DFT results

PtS<sub>2</sub> [P6<sub>3</sub>mc, no. 186] by LDA -> unit cell volume 108.1 Å³, number of formula units Z 2, volume per atom 18.02 Å³